Computed values

| Formula | Symmetry | Functional | Result | measured |
|---|---|---|---|---|
| AgAu2Sb | Pmmm, orthorhombic | r2SCAN | modulus of elasticity in shear 24.1 GPa; Young's modulus (Y) 66.7 GPa; Poisson's ratio σ 0.39; crystallographic density Dx 12.6 g/cm³; bulk modulus (K) 95.5 GPa; universal anisotropy factor AU 3.2 | - |
| C24H32CuN4O6 | P-1, triclinic | r2SCAN+rVV10 | modulus of elasticity in shear 5.9 GPa; Young's modulus (Y) 15.8 GPa; Poisson's ratio σ 0.33; crystallographic density Dx 1.51 g/cm³; bulk modulus (K) 13.7 GPa; universal anisotropy factor AU 5.6 | - |
| Ni5ZnSb | P4/mmm | r2SCAN | modulus of elasticity in shear 65.3 GPa; Young's modulus (Y) 173 GPa; Poisson's ratio σ 0.32; crystallographic density Dx 8.84 g/cm³; bulk modulus (K) 161 GPa; universal anisotropy factor AU 1.3 | - |
| Co3La4NiO12 | P-1, triclinic | r2SCAN+U | modulus of elasticity in shear 74.9 GPa; Young's modulus (Y) 195 GPa; Poisson's ratio σ 0.30; crystallographic density Dx 7.10 g/cm³; bulk modulus (K) 164 GPa; universal anisotropy factor AU 0.12 | - |
| MnS6Ti3 | P-31c, trigonal | r2SCAN | modulus of elasticity in shear 44.3 GPa; Young's modulus (Y) 106 GPa; Poisson's ratio σ 0.19; crystallographic density Dx 3.54 g/cm³; bulk modulus (K) 55.4 GPa; universal anisotropy factor AU 0.37 | - |
| Ge3NiY3 | C2/m, monoclinic | r2SCAN | modulus of elasticity in shear 60.5 GPa; Young's modulus (Y) 149 GPa; Poisson's ratio σ 0.23; crystallographic density Dx 6.25 g/cm³; bulk modulus (K) 91.6 GPa; universal anisotropy factor AU 0.18 | - |
| CaMg6NiO8 | P4/mmm, tetragonal | r2SCAN+U | modulus of elasticity in shear 117 GPa; Young's modulus (Y) 282 GPa; Poisson's ratio σ 0.20; crystallographic density Dx 3.88 g/cm³; bulk modulus (K) 159 GPa; universal anisotropy factor AU 0.04 | - |
| RbHoO2 | R-3m | r2SCAN | modulus of elasticity in shear 54.3 GPa; Young's modulus (Y) 136 GPa; Poisson's ratio σ 0.25; crystallographic density Dx 6.98 g/cm³; bulk modulus (K) 90.5 GPa; universal anisotropy factor AU 0.81 | - |
| CaPd2Si2 | I4/mmm | r2SCAN | modulus of elasticity in shear 47 GPa; Young's modulus (Y) 125 GPa | - |
| Ag2Y3Zn | P4/mmm, tetragonal | r2SCAN | modulus of elasticity in shear 32.6 GPa; Young's modulus (Y) 84.7 GPa; Poisson's ratio σ 0.30; crystallographic density Dx 6.48 g/cm³; bulk modulus (K) 69.7 GPa; universal anisotropy factor AU 0.19 | - |
| Al3Pt2Rh | P4/mmm, tetragonal | r2SCAN | modulus of elasticity in shear 48.3 GPa; Young's modulus (Y) 135 GPa; Poisson's ratio σ 0.39; crystallographic density Dx 11.3 g/cm³; bulk modulus (K) 207 GPa; universal anisotropy factor AU 4.8 | - |
| Mn2Ru3Zr | P-3m1, trigonal | r2SCAN | modulus of elasticity in shear 53 GPa; Young's modulus (Y) 144 GPa | - |
| Ag4Al2Ba3 | C2/m, monoclinic | r2SCAN | modulus of elasticity in shear 11.3 GPa; Young's modulus (Y) 30.4 GPa; Poisson's ratio σ 0.35; crystallographic density Dx 5.63 g/cm³; bulk modulus (K) 33.0 GPa; universal anisotropy factor AU 2.3 | - |
| La2CuGaAl6 | P4mm | r2SCAN | modulus of elasticity in shear 52.8 GPa; Young's modulus (Y) 130 GPa; Poisson's ratio σ 0.23; crystallographic density Dx 4.73 g/cm³; bulk modulus (K) 80.5 GPa; universal anisotropy factor AU 0.19 | - |
| Sc4SbAsSe2 | P2/m | r2SCAN | modulus of elasticity in shear 52.1 GPa; Young's modulus (Y) 129 GPa; Poisson's ratio σ 0.24; crystallographic density Dx 5.11 g/cm³; bulk modulus (K) 81.2 GPa; universal anisotropy factor AU 0.55 | - |
| KTa11B4Bi2 | Pmmm | r2SCAN | modulus of elasticity in shear 73 GPa; Young's modulus (Y) 186 GPa | - |
| GaLa6Mg5 | Cmmm, orthorhombic | r2SCAN | modulus of elasticity in shear 21.1 GPa; Young's modulus (Y) 53.2 GPa; Poisson's ratio σ 0.26; crystallographic density Dx 4.64 g/cm³; bulk modulus (K) 36.6 GPa; universal anisotropy factor AU 2.5 | - |
| La6InSb | P4/mmm | r2SCAN | modulus of elasticity in shear 22.9 GPa; Young's modulus (Y) 58.2 GPa; Poisson's ratio σ 0.27; crystallographic density Dx 6.92 g/cm³; bulk modulus (K) 42.1 GPa; universal anisotropy factor AU 0.45 | - |
| stillwellite-type AsBBaO5 | - | r2SCAN | modulus of elasticity in shear 44.3 GPa; Young's modulus (Y) 113 GPa; Poisson's ratio σ 0.28; crystallographic density Dx 4.57 g/cm³; bulk modulus (K) 82.7 GPa; universal anisotropy factor AU 0.58 | - |
| half-Heusler AuErSn | F-43m, cubic | r2SCAN | modulus of elasticity in shear 48.9 GPa; Young's modulus (Y) 125 GPa; Poisson's ratio σ 0.28; crystallographic density Dx 11 g/cm³; bulk modulus (K) 93.7 GPa; universal anisotropy factor AU 0.09 | - |
| BaCaTe2 | C2/m, monoclinic | r2SCAN+rVV10 | modulus of elasticity in shear 21.2 GPa; Young's modulus (Y) 53.1 GPa; Poisson's ratio σ 0.25; crystallographic density Dx 4.79 g/cm³; bulk modulus (K) 35.5 GPa; universal anisotropy factor AU 0.98 | - |
| Al3In2SnSr5 | P-6m2, hexagonal | r2SCAN | modulus of elasticity in shear 21.4 GPa; Young's modulus (Y) 54.0 GPa; Poisson's ratio σ 0.26; crystallographic density Dx 4.36 g/cm³; bulk modulus (K) 37.5 GPa; universal anisotropy factor AU 0.00 | - |
| Al14Ga4LiMgSc2Zn2 | P4mm, tetragonal | r2SCAN | modulus of elasticity in shear 47 GPa; Young's modulus (Y) 119 GPa | - |
| Co2O24P6TeTi3 | R3, rhombohedral | r2SCAN+U | modulus of elasticity in shear 55.6 GPa; Young's modulus (Y) 141 GPa; Poisson's ratio σ 0.27; crystallographic density Dx 3.57 g/cm³; bulk modulus (K) 97.2 GPa; universal anisotropy factor AU 0.24 | - |
| SrRhIrP2 | P3221 | r2SCAN | modulus of elasticity in shear 57.3 GPa; Young's modulus (Y) 151 GPa; Poisson's ratio σ 0.32; crystallographic density Dx 7.99 g/cm³; bulk modulus (K) 136 GPa; universal anisotropy factor AU 0.37 | - |
| Mg3Y2Zn3 | R3m, rhombohedral | r2SCAN | modulus of elasticity in shear 36.9 GPa; Young's modulus (Y) 91.3 GPa; Poisson's ratio σ 0.24; crystallographic density Dx 4.49 g/cm³; bulk modulus (K) 57.6 GPa; universal anisotropy factor AU 0.56 | Mg3Y2Zn3 (W phase, Fm-3m): Young's modulus = 56 GPa (phase within cast Mg-Zn-Y-Mn alloy, 5 mN load, nanoindentation) |
| CuOs2O6 | P42/mnm | r2SCAN+U | modulus of elasticity in shear 79 GPa; Young's modulus (Y) 212 GPa | - |
| Br3Cr | R-3, rhombohedral | r2SCAN+rVV10 | modulus of elasticity in shear 13 GPa; Young's modulus (Y) 33 GPa | - |
| NaHfTa4Bi | P4/nmm | r2SCAN+rVV10 | modulus of elasticity in shear 27 GPa; Young's modulus (Y) 71 GPa | - |
| spinel Co2O4Zn | - | r2SCAN | modulus of elasticity in shear 92 GPa; Young's modulus (Y) 243 GPa | - |
| In5NiSc | P4/mmm, tetragonal | r2SCAN | modulus of elasticity in shear 24.8 GPa; Young's modulus (Y) 66.9 GPa; Poisson's ratio σ 0.35; crystallographic density Dx 7.58 g/cm³; bulk modulus (K) 74.5 GPa; universal anisotropy factor AU 1.3 | - |
| Al2F2GeO4 | Pnma, orthorhombic | r2SCAN | modulus of elasticity in shear 95.4 GPa; Young's modulus (Y) 235 GPa; Poisson's ratio σ 0.23; crystallographic density Dx 4.16 g/cm³; bulk modulus (K) 144 GPa; universal anisotropy factor AU 0.13 | - |